Computed values

Within r2SCAN meta-GGA, Ca$_{4}$TaN$_{4}$ (P$\bar{1}$) is found to have an average phonon frequency of the Ca atoms of 209 1/cm, an average phonon frequency of the Ta atoms of 179 1/cm and an average phonon frequency of the N atoms of 439 1/cm.
Within r2SCAN+rVV10, monoclinic Ta$_{2}$Te$_{3}$(20$\bar{1}$) deposited on tetragonal HfO$_{2}$(100) is found to have a shortest nearest-neighbour distance across the interface of 2.92 angstrom and a dipole potential step across the interface of -0.14 eV.
F-43m BeSe(110) on Pmc21 InGaN2(010) [wurtzite (10-10)] was studied in r2SCAN+rVV10 with HSE06 band edges, where its valence band offset of the film with respect to the substrate equals 0.434 eV and its conduction band offset of the film with respect to the substrate equals 2.17 eV.
V$_{2}$WMo (Fm$\bar{3}$m) (external pressure of 3 GPa) was studied in SG4, where its V/N equals 14.0 Å3/atom.